Q: What does PBEsol give for Au2CuAlTe4 (C2)?
A: The density of states within about 0.4 eV of the Fermi energy is 0.530 states/eV per atom and the energy relative to the ordered I-42m structure is 5.205 meV atom⁻¹.

Q: What does r2SCAN give for MnPdCuAu (I-4m2)?
A: The DOS at E_F with SOC is 0.24 per eV per atom.

Q: What does r2SCAN give for WMnRhIr (Pmmm)?
A: The volume per atom is 14.0 Å³/atom.

Q: What does r2SCAN give for HgB4O7 (Pmn21) (at 600 K)?
A: The frequency at 50% cumulative lattice thermal conductivity for 100 nm grains is 316 cm-1 and the frequency at 90% cumulative lattice thermal conductivity for 100 nm grains is 687 cm-1.

Q: What does PET-MAD-S 1.6 (machine-learned potential) give for HgZn2CdTe4 (Pm) (remark: without LO-TO splitting)?
A: The highest phonon wavenumber at q = 0 (without LO–TO splitting) is 178 cm-1.

Q: What does HSE06+D3 give for AsCl3 (arsenic trichloride) (R-3) (under 1.5 GPa)?
A: The volume per atom is 27.7 Å³/atom.

Q: What does r2SCAN give for the 193Ir Mössbauer spectrum of La6NiRhIr2 (R3)?
A: The average Mössbauer isomer shift (IS) referenced to iridium metal is 3.45 mm/s.

Q: What does r2SCAN give for Tl2UTe2O8 (P-1)?
A: The r²SCAN bandgap excluding SOC is 1.98 eV.

Task: estimate the HSE06 result for MgHg3S4 (P-43m).
Answer: calculated minimum direct band gap 1.37 eV, calculated E_gap with SO coupling 1.36 eV and calculated minimum direct band gap with spin-orbit coupling 1.36 eV

Task: estimate the r2SCAN+rVV10 result for the (10-2) surface of CuTe2I (P21/c) (ending in CuI over Te).
Answer: directionally averaged tensile surface stress 0.3 N/m

Task: estimate the HSE06 result for Ta replacing Cr in KLiCrO4 (I-4) (1 out of 4).
Answer: M_tot per cell 1 Bohr magnetons

Q: What does r2SCAN+rVV10 give for the (100) facet of BaSnS2 (P21/c) (top layer S, then Sn and S)?
A: The E_surf is 0.52 J m-2.

Q: What does r2SCAN give for La2IrAgIn (P21/m)?
A: The mean imaginary part of the interband dielectric function from 800 to 2500 nm is 39.

Q: What does HSE06 give for SrPb5Br12 (C2/m)?
A: The calculated bandgap is 3.40 eV.

Q: What does r2SCAN give for Ni2GeTe (Pmmn)?
A: The ħω_p is 4.98 eV, the root-mean-square Fermi velocity is 5.66 ×10⁵ m/s, the bulk resistivity × electron mean free path is 12.3 ×10⁻¹⁶ Ω m², the min. plasma freq. is 4.72 eV, the Drude plasma energy (maximum over directions) is 5.32 eV and the resistivity × MFP along the best axis is 10.9 ×10⁻¹⁶ Ω m².

Task: estimate the r2SCAN result for Sc6InGa5 (Immm).
Answer: V_zz at the In nucleus -0.83 ×10²¹ V/m², η of the EFG at In 0.69, absolute value of the nuclear quadrupole coupling constant of indium 15.5 MHz and frequency of the uppermost In NQR line 2.49 MHz

Task: estimate the r2SCAN+rVV10 with HSE06 band edges result for Fe replacing vanadium in Ag3VSe3S (R3m) (at the chemical potential limit most favorable to the defect).
Answer: E_form at the VBM (q = 0) 1.20 eV, E_form at the VBM (q = -1) 1.68 eV and E_form at the VBM (q = -2) 2.79 eV

Q: What does HSE06 give for La2Y2In2O (I4/mmm) (remark: doubtful: the average over energy may be far from the value at the Fermi level itself, and can even change the other way)?
A: The density of states within about 0.2 eV of the Fermi energy is 0.310 states/eV per atom.

Q: What does r2SCAN+rVV10 give for BaTlBi (P3m1)?
A: The distance to the convex hull is 0.0 meV atom⁻¹, the atomization energy per atom is 3.13 eV atom⁻¹, the density ρ is 8.14 g/cm^3 and the formation energy per atom including spin-orbit coupling is -0.770 eV atom⁻¹.

Q: What does r2SCAN give for InGa3P3As (Amm2) (uniaxially strained by -1% along [001])?
A: The volume per atom is 22.1 Å³/atom.

Task: estimate the r2SCAN result for Ca5Al5Bi (P-6m2).
Answer: absorption cross section per unit volume of a small sphere in water from 400 to 700 nm 15 μm²/μm³ and absorption cross section per unit volume of a small sphere in water from 700 to 1350 nm 4.3 μm²/μm³

Task: estimate the r2SCAN+rVV10 with HSE06 band edges result for cubic Ca3SnO(100) deposited on tetragonal Sr4As2O(001).
Answer: valence band step from Sr4As2O to Ca3SnO 2.36 eV and conduction band step from Sr4As2O to Ca3SnO 0.853 eV

Task: estimate the HSE06 result for Ta3TeI7 (P63mc).
Answer: calculated bandgap 1.21 eV

Q: What does r2SCAN give for Sc3Zn2 (P4/mmm)?
A: The electron occupation of the 3d subshell per scandium atom is 2.1, the centroid of the occupied Sc 3d PDOS (E_F = 0) is -1.30 eV, the electron occupation of the 3d subshell per zinc atom is 9.9 and the centroid of the occupied Zn 3d PDOS (E_F = 0) is -7.23 eV.